Simulation summary

r2SCAN+rVV10 shifted to the HSE06 gap run on monoclinic RbTlPuSe3 (P21/m, No. 11) finished: b-axis refractive index at 589 nm = 2.46, refractive index at 589 nm normal to the ab plane = 2.34, a-axis refractive index at 589 nm = 2.49
r2SCAN+rVV10 shifted to the HSE06 gap run on tetragonal BaLaS2F (P4/nmm, No. 129) finished: ordinary refractive index at 589 nm = 2.23, refractive index at 589 nm for light polarized along c = 2.37